Within MACE-MPA-0 (machine-learned potential), N$_{3}$Nb$_{2}$Ta$_{3}$Zr in Cm is found to have a volume of the unit cell (18 atoms) of 252.2 Å³.